Calculated properties

When orthorhombic intermetallic LaNiAl2 (space group Cmmm, No. 65) is calculated with PBEsol, the conventional cell volume (Z = 4) is 317.4 Å³ and the volume per atom is 19.84 Å³. We ran r²SCAN on tetragonal intermetallic SrW3 (space group P4/nmm, No. 129) and found that its conventional cell volume (Z = 12) is 1239 Å³. When rhombohedral magnesium scandium niobium oxide Mg2ScNbO6 (space group R3, No. 146) is calculated with PBEsol, the conventional cell volume (hexagonal axes) is 327.9 Å³ and the number of formula units Z is 3. When tetragonal strontium rhodium silicide SrRhSi6 (space group P4/mmm, No. 123) is calculated with MS-PBEl, the conventional cell volume is 137.8 Å³ and the number of atoms in the cell is 8.